Crystal, Space group, Method, Mean atomic volume [Å³ per atom]
Ca₃Ni₂Si₃, Cmcm, r2SCAN, 19